DFT results

crystal	symmetry	theory	unit cell volume [Å³]	number of formula units Z
B19 WIr	Pmma	SevenNet-0 (machine-learned potential)	60.85	2